DFT results

FePd2Rh in I-4m2; DFT-LDA; conventional cell volume (Z = 2) 106.3 Å³